Simulation summary

MnMgNaBr₅ (C2/c) by r²SCAN+U+rVV10 => principal EFG component V_zz at the Na site 0.89 ×10²¹ V/m², EFG asymmetry parameter η at the Na site 0.73, magnitude of C_Q(Na) 2.23 MHz, highest zero-field quadrupole resonance frequency of the Na nuclei 1.21 MHz, principal EFG component V_zz at the Mg site -0.62 ×10²¹ V/m², EFG asymmetry parameter η at the Mg site 0.95
Cu6GeWSe8 (P63mc) by r2SCAN => principal EFG component V_zz at the Ge site -0.26 ×10²¹ V/m², EFG asymmetry parameter η at the Ge site 0.00, magnitude of C_Q(Ge) 1.25 MHz, highest zero-field quadrupole resonance frequency of the Ge nuclei 0.208 MHz, principal EFG component V_zz at the W site 2.08 ×10²¹ V/m², EFG asymmetry parameter η at the W site 0.00